{"compound": "tetragonal RuAsO4", "space_group": "I4_1md, No. 109", "method": "DFT-r2SCAN", "vibrational entropy at 50 K [J/(mol K)]": 2.4, "vibrational entropy at 100 K [J/(mol K)]": 15.6, "vibrational entropy at 200 K [J/(mol K)]": 54.6, "vibrational entropy at 298 K [J/(mol K)]": 92.4, "vibrational entropy at 600 K [J/(mol K)]": 179.4, "vibrational entropy at 1000 K [J/(mol K)]": 252.0}
{"compound": "Ca3Ag2Al7", "space_group": "R-3m", "method": "DFT-r2SCAN", "vibrational entropy at 50 K [J/(mol K)]": 29, "vibrational entropy at 100 K [J/(mol K)]": 108, "vibrational entropy at 200 K [J/(mol K)]": 258, "vibrational entropy at 298 K [J/(mol K)]": 364, "vibrational entropy at 600 K [J/(mol K)]": 565, "vibrational entropy at 1000 K [J/(mol K)]": 716}
{"compound": "orthorhombic Ca4SbNTe", "space_group": "Cmcm, No. 63", "method": "r2SCAN+rVV10", "vibrational entropy at 50 K [J/(mol K)]": 23.8, "vibrational entropy at 100 K [J/(mol K)]": 78.4, "vibrational entropy at 200 K [J/(mol K)]": 167.3, "vibrational entropy at 298 K [J/(mol K)]": 229.6, "vibrational entropy at 600 K [J/(mol K)]": 345.8, "vibrational entropy at 1000 K [J/(mol K)]": 434.0}
{"compound": "NiCoCr4S8", "space_group": "F-43m", "method": "DFT-r2SCAN", "vibrational entropy at 50 K [J/(mol K)]": 17, "vibrational entropy at 100 K [J/(mol K)]": 77, "vibrational entropy at 200 K [J/(mol K)]": 221, "vibrational entropy at 298 K [J/(mol K)]": 336, "vibrational entropy at 600 K [J/(mol K)]": 564, "vibrational entropy at 1000 K [J/(mol K)]": 738}
{"compound": "VGe2", "space_group": "P6222", "method": "DFT-r2SCAN", "vibrational entropy at 50 K [J/(mol K)]": 4.5, "vibrational entropy at 100 K [J/(mol K)]": 22.8, "vibrational entropy at 200 K [J/(mol K)]": 60.0, "vibrational entropy at 298 K [J/(mol K)]": 86.7, "vibrational entropy at 600 K [J/(mol K)]": 136.8, "vibrational entropy at 1000 K [J/(mol K)]": 174.6}
{"compound": "cubic Cs2TlFeF6", "space_group": "Fm-3m, No. 225", "method": "r2SCAN+U", "vibrational entropy at 50 K [J/(mol K)]": 85, "vibrational entropy at 100 K [J/(mol K)]": 178, "vibrational entropy at 200 K [J/(mol K)]": 306, "vibrational entropy at 298 K [J/(mol K)]": 394, "vibrational entropy at 600 K [J/(mol K)]": 559, "vibrational entropy at 1000 K [J/(mol K)]": 685}
{"compound": "ZnMn2F6", "space_group": "P42/mnm", "method": "r2SCAN+U", "vibrational entropy at 50 K [J/(mol K)]": 17.1, "vibrational entropy at 100 K [J/(mol K)]": 63.9, "vibrational entropy at 200 K [J/(mol K)]": 159.3, "vibrational entropy at 298 K [J/(mol K)]": 233.1, "vibrational entropy at 600 K [J/(mol K)]": 378.9, "vibrational entropy at 1000 K [J/(mol K)]": 491.4}
{"compound": "hexagonal Ru7B3", "space_group": "P6_3mc, No. 186", "method": "DFT-r2SCAN", "vibrational entropy at 50 K [J/(mol K)]": 15, "vibrational entropy at 100 K [J/(mol K)]": 67, "vibrational entropy at 200 K [J/(mol K)]": 170, "vibrational entropy at 298 K [J/(mol K)]": 248, "vibrational entropy at 600 K [J/(mol K)]": 407, "vibrational entropy at 1000 K [J/(mol K)]": 530}
{"compound": "Ca4As2Se", "space_group": "Fd-3m", "method": "r2SCAN+rVV10", "vibrational entropy at 50 K [J/(mol K)]": 30.1, "vibrational entropy at 100 K [J/(mol K)]": 88.9, "vibrational entropy at 200 K [J/(mol K)]": 184.8, "vibrational entropy at 298 K [J/(mol K)]": 249.2, "vibrational entropy at 600 K [J/(mol K)]": 368.2, "vibrational entropy at 1000 K [J/(mol K)]": 456.4}
{"compound": "ZnIn2SnAs4", "space_group": "I-42m", "method": "r2SCAN+rVV10", "vibrational entropy at 50 K [J/(mol K)]": 44.0, "vibrational entropy at 100 K [J/(mol K)]": 114.4, "vibrational entropy at 200 K [J/(mol K)]": 224.0, "vibrational entropy at 298 K [J/(mol K)]": 296.8, "vibrational entropy at 600 K [J/(mol K)]": 432.8, "vibrational entropy at 1000 K [J/(mol K)]": 533.6}
{"compound": "orthorhombic CrAsSe3", "space_group": "Pnma, No. 62", "method": "r2SCAN+rVV10", "vibrational entropy at 50 K [J/(mol K)]": 21.0, "vibrational entropy at 100 K [J/(mol K)]": 61.5, "vibrational entropy at 200 K [J/(mol K)]": 128.5, "vibrational entropy at 298 K [J/(mol K)]": 174.0, "vibrational entropy at 600 K [J/(mol K)]": 258.5, "vibrational entropy at 1000 K [J/(mol K)]": 321.5}
{"compound": "tetragonal SrPdF4", "space_group": "I4/mcm, No. 140", "method": "DFT-r2SCAN", "vibrational entropy at 50 K [J/(mol K)]": 14.4, "vibrational entropy at 100 K [J/(mol K)]": 49.2, "vibrational entropy at 200 K [J/(mol K)]": 113.4, "vibrational entropy at 298 K [J/(mol K)]": 162.6, "vibrational entropy at 600 K [J/(mol K)]": 259.2, "vibrational entropy at 1000 K [J/(mol K)]": 333.6}
{"compound": "orthorhombic YRhO3", "space_group": "Pnma, No. 62", "method": "DFT-r2SCAN", "vibrational entropy at 50 K [J/(mol K)]": 5.0, "vibrational entropy at 100 K [J/(mol K)]": 21.5, "vibrational entropy at 200 K [J/(mol K)]": 61.0, "vibrational entropy at 298 K [J/(mol K)]": 95.5, "vibrational entropy at 600 K [J/(mol K)]": 170.5, "vibrational entropy at 1000 K [J/(mol K)]": 231.5}
{"compound": "monoclinic NaH2AsO4·H2O", "space_group": "P2_1/m, No. 11", "method": "r2SCAN+rVV10", "vibrational entropy at 50 K [J/(mol K)]": 15, "vibrational entropy at 100 K [J/(mol K)]": 50, "vibrational entropy at 200 K [J/(mol K)]": 117, "vibrational entropy at 298 K [J/(mol K)]": 172, "vibrational entropy at 600 K [J/(mol K)]": 297, "vibrational entropy at 1000 K [J/(mol K)]": 409}
{"compound": "tetragonal HfZr2Pt4Sb4", "space_group": "I-42m, No. 121", "method": "DFT-r2SCAN", "vibrational entropy at 50 K [J/(mol K)]": 46, "vibrational entropy at 100 K [J/(mol K)]": 148, "vibrational entropy at 200 K [J/(mol K)]": 306, "vibrational entropy at 298 K [J/(mol K)]": 408, "vibrational entropy at 600 K [J/(mol K)]": 596, "vibrational entropy at 1000 K [J/(mol K)]": 735}
{"compound": "tetragonal B2SeS2", "space_group": "I4_1md, No. 109", "method": "DFT-r2SCAN", "vibrational entropy at 50 K [J/(mol K)]": 5.5, "vibrational entropy at 100 K [J/(mol K)]": 21.0, "vibrational entropy at 200 K [J/(mol K)]": 56.0, "vibrational entropy at 298 K [J/(mol K)]": 87.5, "vibrational entropy at 600 K [J/(mol K)]": 159.5, "vibrational entropy at 1000 K [J/(mol K)]": 219.5}